Simulation summary

1. Na3VS2Se2 (space group Cmm2): SevenNet-0 (machine-learned potential) formation energy from the elements -0.96 eV atom⁻¹